Calculated properties

* Pr3Al4Si6 (P-3m1): r2SCAN F_vib including zero-point energy at 50 K 43 meV/atom, F_vib including zero-point energy at 100 K 40 meV/atom, F_vib including zero-point energy at 200 K 26 meV/atom, F_vib including zero-point energy at 298 K 3 meV/atom, F_vib including zero-point energy at 600 K -110 meV/atom, F_vib including zero-point energy at 1000 K -317 meV/atom
* BaHoCuTe₃ (No. 63): r2SCAN+rVV10 per-atom electron population of the occupied Ba(5p) states 6.0, barycentre of the filled part of the Ba 5p band referenced to the valence band edge E_v -13.73 eV, per-atom electron population of the occupied Ho(5d) states 2.0, per-atom electron population of the occupied Cu(3d) states 9.8, barycentre of the filled part of the Cu 3d band referenced to the valence band edge E_v -2.22 eV, per-atom electron population of the occupied Te(5s) states 1.8
* Rb₂V₄₀Sb₁₁Se₄Br₂ (No. 44): r2SCAN+rVV10 (remark: the magnetic order is undecided) largest site-resolved magnetic moment 0.87 μB, saturation magnetisation μ_0M_s 0.02 T, absolute spin polarisation at the Fermi level 12 %, energy of the lowest non-ferromagnetic order relative to the ferromagnetic state 0.0 meV per magnetic atom
* MgZr₆Bi (No. 38): r2SCAN calculated energy gap including spin-orbit interaction 0.00 eV